trigonal Co$_3$Ge$_2$Mn (P$\bar{3}$m1, No. 164) | r2SCAN | elastic shear modulus: 87 GPa | Young's modulus E: 227 GPa
monoclinic Ag$_2$Ba$_3$Te$_4$ (C2/m, No. 12) | r2SCAN + spin-orbit coupling | Seebeck coefficient S of the undoped material at 900 K: -214 uV/K
BiSnSbO6 (P312), Sn on Sb's site | HSE06 | acceptor ionization energy (0/−): 0.02 eV | charge-state transition level (0/−) under the CBM: 3.43 eV
monoclinic Cd$_2$Mg$_2$Se$_3$Te (C2, No. 5) | GW (G₀W₀@r2SCAN) | calculated E$_{gap}$: 2.93 eV
K$_2$MgH$_4$(001) (I4/mmm)/InGaAs$_2$(100) (P$\bar{4}$m2) [zincblende (110)] | r2SCAN+rVV10 with HSE06 band edges | VBO (film − the substrate): -2.15 eV | CBO (film − the substrate): 1.90 eV
orthorhombic F$_4$GeK$_2$ (Cmcm, No. 63) | r2SCAN | r2SCAN band gap without spin-orbit coupling: 2.72 eV
trigonal CoPt$_2$Si$_4$Ti$_2$ (P$\bar{3}$m1, No. 164) | r2SCAN+rVV10 | near-Fermi-level density of states (DOS, window half-width ≈ 0.2 eV): 0.564 states/eV per atom
hexagonal SbSc$_6$Sn$_2$ (P$\bar{6}$2m, No. 189) | r2SCAN | Curie temperature (Tc): 474 K | T$_{ord}$ (mean field): 742 K | T$_{CW}$: 727 K | magnon bandwidth W: 790 meV
tetragonal CdHg$_2$Te$_4$Zn (P$\bar{4}$m2, No. 115) | HISS+SOC | calculated E$_{gap}$: 0.83 eV
half-Heusler BiCePd | r2SCAN+rVV10 | elastic shear modulus: 36.8 GPa | Young's modulus E: 95.8 GPa | Poisson ratio (ν): 0.30 | density ρ: 9.51 g/cm³ | bulk modulus of elasticity: 80.8 GPa | universal anisotropy index (5G_V/G$_R$ + K$_V$/K$_R$ − 6): 0.12
Sc$_2$S$_3$(001) (Fddd)/SrSb$_2$O$_6$(10$\bar{1}$2) (P$\bar{3}$1m) | r2SCAN+rVV10 with HSE06 band edges | VBO (film − the substrate): 2.75 eV | CBO (film − the substrate): -0.17 eV
monoclinic Ga$_2$STe$_2$ (Cc, No. 9), at 600 K | r2SCAN+rVV10 | cutoff frequency for 50% of the phonon heat transport: 31 1/cm | cutoff frequency for 90% of the phonon heat transport: 64 1/cm
monoclinic Al$_2$Ba$_2$MgSb$_4$ (C2/m, No. 12) | r2SCAN+rVV10 | single-crystal elastic constant C11: 55.3 GPa | single-crystal elastic constant C12: 15.1 GPa | single-crystal elastic constant C13: 25.5 GPa | single-crystal elastic constant C22: 94.4 GPa | single-crystal elastic constant C23: 25.6 GPa | single-crystal elastic constant C33: 76.5 GPa
MgBe$_2$N$_2$(10$\bar{1}$1) (P$\bar{3}$m1)/CrN(100) (Fm$\bar{3}$m) junction | r2SCAN+rVV10 | work of separation: 2.22 J/m² | minimum distance across the interface d$_{min}$: 1.74 Å | interface dipole potential: -0.94 eV
monoclinic Cu$_2$O$_{14}$Sr$_9$Zn$_4$ (C2/m, No. 12), at 600 K | r2SCAN | phononic part of the thermal conductivity: 1.9 W/(m·K) | monoisotopic lattice thermal conductivity: 1.9 W/(m·K) | lattice thermal conductivity of a polycrystal with 100 nm grains: 1.6 W/(m·K) | thermal diffusivity due to phonons: 0.72 mm²/s | ρc_v: 2.58 MJ/(m³ K) | mode-heat-capacity-weighted average anharmonic linewidth as a percentage of frequency: 6.3
hexagonal Al$_2$Cr$_3$N$_6$(11$\bar{2}$1) surface (P6$_3$22, No. 182) | r2SCAN (remark: may be polar) | specific surface energy: 2.58 J/m²
tetragonal Bi$_2$GaMg (P4/mmm, No. 123) | r2SCAN+rVV10 | avg. Bader vol. (Mg): 8.2 Å³ | avg. Bader vol. (Ga): 22.8 Å³ | avg. Bader vol. (Bi): 36.1 Å³
triclinic Cu$_2$NbO$_{24}$P$_6$V$_3$ (P1, No. 1) | r2SCAN+U | Pugh's ratio B/G: 1.76 | longitudinal sound velocity: 6.54 km/s | shear sound velocity: 3.72 km/s | mean sound speed: 4.13 km/s | Debye temperature: 527 K | minimum lattice thermal conductivity: 1.4 W/(m·K)
orthorhombic BiMgSbSr$_2$ (Cmc2$_1$, No. 36) | HSE06 + spin-orbit coupling | Seebeck coefficient S of the undoped material at 600 K: -228 uV/K | Seebeck coefficient S of the undoped material at 900 K: -171 uV/K
orthorhombic MoRu$_5$Ti$_6$ (Immm, No. 71) | r2SCAN | imaginary part of the interband dielectric function at 3 eV: 25 | imaginary part of the interband dielectric function at 5 eV: 15
tetragonal Al$_3$AsP$_2$ (I$\bar{4}$m2, No. 119) | GFN1-xTB (tight binding) | bulk modulus B: 69 GPa
ZrTi3Sb2P2 (P3m1) | r2SCAN | plasma energy ħω_p: 2.2 eV | rms electron speed at E$_F$: 0.32 ×10⁶ m/s | N_↑(E$_F$) + N_↓(E$_F$): 0.33 per eV per atom | electron–phonon coupling constant λ: 0.15 | transport electron-phonon coupling constant: 0.17 | phonon energy ħω where cumulative λ$_{tr}$(ω) reaches λ$_{tr}$/2: 26 meV
amorphous Si50P20Ti16B14 oxide | r2SCAN (remark: a learned potential made the glass) | ε$_s$: 5.336
monoclinic FePS (P2$_1$/c, No. 14) | r2SCAN | elastic shear modulus: 150 GPa | Young's modulus E: 349 GPa | Poisson ratio (ν): 0.16 | density ρ: 5.06 g/cm³ | bulk modulus of elasticity: 169 GPa | universal anisotropy index (5G_V/G$_R$ + K$_V$/K$_R$ − 6): 0.26; vs expt.: density = 4.84 g/cm³ (arsenopyrite type, 298 K, X-ray density)